First-principles data

We ran r2SCAN+rVV10 on the monoclinic titanium trisulfide (001)/tetragonal germanium dioxide (110) interface and found that its interface separation energy is 0.292 J m-2, its minimum distance across the interface d_min is 2.99 angstrom and its interface dipole potential is -0.156 eV.

When the cubic ThRh3(100)/cubic cesium bromide (100) interface, lattice match 3 is calculated with r2SCAN+rVV10 (remark: this method failed a lab check: work of separation), the interface separation energy is 1.14 J m-2.

We ran r2SCAN+rVV10 on the cubic lanthanum nitride (100)/cubic platinum diarsenide (100) interface and found that its interface separation energy is 1.22 J m-2, its minimum distance across the interface d_min is 1.89 angstrom and its interface dipole potential is -2.62 eV.

We ran r2SCAN+rVV10 on the hexagonal boron nitride (0001)/hexagonal zinc sulfide (0001)A [4H polytype] interface and found that its interface separation energy is 0.175 J m-2, its minimum distance across the interface d_min is 3.37 angstrom and its interface dipole potential is -0.0875 eV.

We ran r2SCAN+rVV10 on I4/m Ti5Te4(110) on P63/mmc SrAgP(10-12) (remark: this method failed a lab check: work of separation) and found that its interface separation energy is 0.91 J m-2.

We ran r2SCAN+rVV10 on the rhombohedral magnesium titanate (0001)/hexagonal molybdenum disulfide (0001) interface and found that its interface separation energy is 0.467 J m-2, its minimum distance across the interface d_min is 2.68 angstrom and its interface dipole potential is -0.150 eV.

When the tetragonal barium tungstate (001)/tetragonal strontium orthotitanate (001) interface is calculated with r2SCAN+rVV10, the interface separation energy is 0.911 J m-2, the minimum distance across the interface d_min is 2.49 angstrom and the interface dipole potential is 1.47 eV.

When Fm-3m KF(100) on Pnma K2SO4(001) is calculated with r2SCAN+rVV10, the interface separation energy is 0.301 J m-2, the minimum distance across the interface d_min is 2.60 angstrom and the interface dipole potential is 0.177 eV.

When the tetragonal InGaAs2(100) [zincblende (110)]/rhombohedral RbLuS2(10-14) interface is calculated with r2SCAN+rVV10, the interface separation energy is 0.54 J m-2, the minimum distance across the interface d_min is 2.63 angstrom and the interface dipole potential is 1.21 eV.

When the molybdenum(110)/scandium disilicate (110) (thortveitite structure) interface is calculated with r2SCAN+rVV10 (remark: this method failed a lab check: a work of adhesion's change between two substrates), the work of interfacial separation per unit area is 1.43 J m-2, the work of adhesion (capped at twice the metal surface energy) is 1.43 J m-2 and the contact angle (CA) is 125 °.

We ran r2SCAN+rVV10 on C2/m ZnV2O6(001) on Pnma Ca3SiO(100), fit 2 and found that its interface separation energy is 1.66 J m-2 and its minimum distance across the interface d_min is 2.22 angstrom.

When Cu3Au(111) on VB(101) (CrB structure) is calculated with r2SCAN+rVV10, the work of interfacial separation per unit area is 3.42 J m-2, the work of adhesion (capped at twice the metal surface energy) is 3.26 J m-2, the contact angle (CA) is 0 ° and the interfacial distance is 1.61 angstrom.

When the tetragonal copper dialuminide (101)/tetragonal silver gallium selenide (101) interface is calculated with r2SCAN+rVV10 (remark: this method failed a lab check: work of separation), the interface separation energy is 1.21 J m-2.

When the cubic cobalt disilicide (111)/orthorhombic disilicon dinitride oxide (010) interface is calculated with r2SCAN+rVV10 (remark: this method failed a lab check: work of separation), the interface separation energy is 2.04 J m-2.

We ran r2SCAN+rVV10 on the tetragonal Ba2ZnN2(001)/cubic strontium telluride (100) interface and found that its interface separation energy is 0.470 J m-2, its minimum distance across the interface d_min is 2.42 angstrom and its interface dipole potential is -1.16 eV.

When P21/c Pt5Se4(001) on R3m BaTiO3(11-20) is calculated with r2SCAN+rVV10 (remark: this method failed a lab check: work of separation), the interface separation energy is 0.61 J m-2.

When F-43m BAs(110) on R-3m B(01-12) is calculated with r2SCAN+rVV10, the interface separation energy is 2.46 J m-2, the minimum distance across the interface d_min is 1.74 angstrom and the interface dipole potential is 0.0484 eV.

We ran r2SCAN+rVV10 on the hexagonal AlTi4N3(0001)/orthorhombic antimony selenide (101) interface (remark: this method failed a lab check: work of separation) and found that its interface separation energy is 2.98 J m-2.

When the titanium(0001)/strontium oxide (110) (rock salt structure) interface is calculated with r2SCAN+rVV10 (remark: this method failed a lab check: a work of adhesion's change between two substrates), the work of interfacial separation per unit area is 2.31 J m-2, the work of adhesion (capped at twice the metal surface energy) is 2.31 J m-2 and the contact angle (CA) is 92 °.

When the orthorhombic zirconium pentatelluride (010)/tungsten(110) [Im-3m] interface, lattice match 2 is calculated with r2SCAN+rVV10, the interface separation energy is 2.19 J m-2, the minimum distance across the interface d_min is 2.65 angstrom and the work function of ZrTe5 minus that of W is -0.363 eV.

We ran r2SCAN+rVV10 on the rhombohedral antimony telluride (0001)/tetragonal CuPN2(100) interface and found that its interface separation energy is 0.538 J m-2, its minimum distance across the interface d_min is 2.46 angstrom and its interface dipole potential is -0.125 eV.

We ran r2SCAN+rVV10 on the trigonal Co2AlSi2(0001)/rhombohedral PdCoO2(01-12) interface and found that its interface separation energy is 2.10 J m-2, its minimum distance across the interface d_min is 1.70 angstrom and its work function of Co2AlSi2 minus that of PdCoO2 is 0.05 eV.

We ran r2SCAN+rVV10 on the hexagonal hafnium diboride (0001)/hexagonal ruthenium(0001) interface and found that its interface separation energy is 5.62 J m-2, its minimum distance across the interface d_min is 2.60 angstrom and its work function of HfB2 minus that of Ru is -0.303 eV.

When bilayer NbS2 is calculated with r2SCAN+rVV10 (remark: this method failed a lab check: work of separation), the separation work is 0.367 J m-2.

When the cubic LuPd(111)/orthorhombic platinum silicide (101) interface is calculated with r2SCAN+rVV10, the interface separation energy is 3.01 J m-2, the minimum distance across the interface d_min is 2.62 angstrom and the work function of LuPd minus that of PtSi is -2.32 eV.

We ran r2SCAN+rVV10 on the tetragonal AlInAs2(100) [zincblende (110)]/titanium dioxide (110) [P4_2/mnm] interface and found that its interface separation energy is 0.70 J m-2, its minimum distance across the interface d_min is 1.79 angstrom and its interface dipole potential is -0.33 eV.

We ran r2SCAN+rVV10 on the cubic gallium arsenide (110)/orthorhombic scandium aluminate (100) interface and found that its interface separation energy is 0.585 J m-2, its minimum distance across the interface d_min is 1.96 angstrom and its interface dipole potential is 0.750 eV.

When the tetragonal pentamolybdenum trisilicide (110)/trigonal germanium dioxide (10-11) interface is calculated with r2SCAN+rVV10 (remark: this method failed a lab check: work of separation), the interface separation energy is 1.91 J m-2.

When the 4H silicon carbide (10-10)/tetragonal magnesium fluoride (110) interface is calculated with r2SCAN+rVV10, the interface separation energy is 0.65 J m-2, the minimum distance across the interface d_min is 1.72 angstrom and the interface dipole potential is 0.60 eV.

When the rhombohedral KNdTe2(0001)/indium monoselenide (0001) [P-6m2] interface is calculated with r2SCAN+rVV10, the interface separation energy is 0.20 J m-2, the minimum distance across the interface d_min is 3.18 angstrom and the interface dipole potential is -1.80 eV.

When the cubic lead(111)/cubic magnesium oxide (100) interface is calculated with r2SCAN+rVV10 (remark: this method failed a lab check: work of separation), the interface separation energy is 0.464 J m-2.

When the orthorhombic dimolybdenum carbide (101)/hexagonal thallium(0001) interface is calculated with r2SCAN+rVV10, the interface separation energy is 2.19 J m-2, the minimum distance across the interface d_min is 2.66 angstrom and the work function of Mo2C minus that of Tl is 0.40 eV.